Calculated properties

HgMoO4 [C2/c, monoclinic] was studied in DFT-r2SCAN, where its crystal density equals 7.24 g/cm3, its energy relative to the most stable decomposition products equals -63 meV/atom and its cohesion energy equals 4.49 eV/atom.